Calculated properties

Within GFN1-xTB (tight binding), orthorhombic B₃NP₂ (space group Imm2, No. 44) (under uniaxial strain of -1.5% in the [010] direction) is found to have an E(ε) − E(0) of 3.238 meV/atom and a σ_uniaxial (tensile > 0) of -7.200 GPa.
Within r2SCAN, tetragonal In₂SnS (space group I4̄2d, No. 122) (+1.5% isotropic strain within the (001) plane) is found to have an E(ε) − E(0) of 2.135 meV/atom and an average in-plane normal stress (+ tensile, − compressive) of 0.756 GPa.
Within PBEsol, rhombohedral B₇P₂As₃Sb₂ (space group R3m, No. 160) (+3.6% isotropic strain within the (112̄0) plane) (remark: doubtful: two programs disagree under PBEsol) is found to have an E(ε) − E(0) of 36.26 meV/atom.
Within PBEsol, orthorhombic Cu₂HgSiO₄ (space group Pmn2₁, No. 31) (under uniaxial strain of -2.25% in the [010] direction) is found to have an E(ε) − E(0) of 1.628 meV/atom and a σ_uniaxial (tensile > 0) of -1.623 GPa.
Within LDA, tetragonal Ag₂WS₄ (silver tungsten sulfide) (space group I4̄2m, No. 121) (under uniaxial strain of +3% in the [100] direction) is found to have an E(ε) − E(0) of 4.939 meV/atom and a σ_uniaxial (tensile > 0) of 2.385 GPa.
monoclinic Y₂GaAlN₄ (space group C2/m, No. 12) (under uniaxial strain of -0.5% in the [010] direction) was studied in PET-OMAD-S (machine-learned potential), where its E(ε) − E(0) equals 0.130 meV/atom and its σ_uniaxial (tensile > 0) equals -0.711 GPa.
Cu2ZnSiSSe3 (space group Cm) (-0.8% biaxial strain in the (001) plane) was studied in r2SCAN, where its E(ε) − E(0) equals 0.750 meV/atom and its average in-plane normal stress (+ tensile, − compressive) equals -0.752 GPa.
Within BLYP, wurtzite-derived Mg₂PN₃ (+1% uniaxial deformation along [001], cell otherwise fixed) is found to have an E(ε) − E(0) of 0.605 meV/atom and a σ_uniaxial (tensile > 0) of 1.939 GPa.
Within r2SCAN, orthorhombic In₄GaP₃As₂ (space group Imm2, No. 44) (-1% isotropic strain within the (001) plane) is found to have an E(ε) − E(0) of 1.633 meV/atom and an average in-plane normal stress (+ tensile, − compressive) of -0.989 GPa.
Within PET-OMat-S (machine-learned potential), L12 PdCu₃ (space group Pm3̄m, No. 221) (under uniaxial strain of -1% in the [111] direction) is found to have an E(ε) − E(0) of 0.857 meV/atom and a σ_uniaxial (tensile > 0) of -2.146 GPa.
Zn2HgSe2Te (space group Cm) (+0.75% shear strain between [100] and [010]) was studied in r2SCAN, where its E(ε) − E(0) equals 0.075 meV/atom and its stress in shear equals 0.136 GPa.
Within MS-B86bl, CdTe (cadmium telluride) ([001]–[110] shear strain: +3%) is found to have an E(ε) − E(0) of 2.006 meV/atom and a stress in shear of 0.601 GPa.
Within r2SCAN, cooperite (platinum(II) sulfide) (+1.5% isotropic strain within the (001) plane) is found to have an E(ε) − E(0) of 4.380 meV/atom and an average in-plane normal stress (+ tensile, − compressive) of 2.531 GPa.
Within PET-OMat-S (machine-learned potential), Na2SiSeO6 (space group R3) (+0.75% biaxial strain in the (11-20) plane) is found to have an E(ε) − E(0) of 0.697 meV/atom and an average in-plane normal stress (+ tensile, − compressive) of 1.328 GPa.
Within PET-OMAD-S (machine-learned potential), Ni3P-type Ta₃Ge (-1.5% isotropic strain within the (001) plane) is found to have an E(ε) − E(0) of 8.005 meV/atom and an average in-plane normal stress (+ tensile, − compressive) of -4.870 GPa.
Within MACE-MPA-0 (machine-learned potential), orthorhombic Co₂PdSiO₄ (space group Fmm2, No. 42) (-1.5% isotropic strain within the (001) plane) is found to have an E(ε) − E(0) of 2.103 meV/atom and an average in-plane normal stress (+ tensile, − compressive) of -1.806 GPa.
Within LDA, orthorhombic InAlPSb (space group Pmm2, No. 25) (-3% biaxial (001) strain at constant perpendicular cell length) is found to have an E(ε) − E(0) of 22.73 meV/atom and an average in-plane normal stress (+ tensile, − compressive) of -4.903 GPa.
Cd3ZnO4 (space group P-43m) (+1% biaxial strain in the (110) plane) was studied in r2SCAN, where its E(ε) − E(0) equals 1.233 meV/atom and its average in-plane normal stress (+ tensile, − compressive) equals 1.339 GPa.
Within PET-OMAD-S (machine-learned potential), monoclinic Pt₆CdAg₃ (space group Pm, No. 6) (+1.5% isotropic strain within the (010) plane) is found to have an E(ε) − E(0) of 6.685 meV/atom and an average in-plane normal stress (+ tensile, − compressive) of 4.566 GPa.
trigonal SrTlO₆I (space group P312, No. 149) (under uniaxial strain of -1% in the [11̄00] direction) was studied in PBEsol, where its E(ε) − E(0) equals 0.515 meV/atom and its σ_uniaxial (tensile > 0) equals -0.973 GPa.
monoclinic Rb₂PdHg₂Cl₈ (space group C2/m, No. 12) ([010]–[001] shear strain: +2.25%) was studied in r²SCAN+SOC, where its E(ε) − E(0) equals 0.185 meV/atom and its stress in shear equals 0.094 GPa.
magnesium metagermanate ilmenite (under uniaxial strain of -3% in the [0001] direction) was studied in mBEEF (remark: doubtful: the differences between the cells may be largely numerical noise or rounding), where its E(ε) − E(0) equals 8.092 meV/atom and its σ_uniaxial (tensile > 0) equals -9.277 GPa.
Within SevenNet-l3i5 (machine-learned potential), Ta2Si3C5 (space group P3m1) (-2.25% uniaxial strain along [0001]) is found to have an E(ε) − E(0) of 5.790 meV/atom and a σ_uniaxial (tensile > 0) of -6.822 GPa.
Within PET-OMAD-S (machine-learned potential), tetragonal BaPdGa₆ (space group P4/mmm, No. 123) (+1% isotropic strain within the (001) plane) is found to have an E(ε) − E(0) of 1.376 meV/atom and an average in-plane normal stress (+ tensile, − compressive) of 1.100 GPa.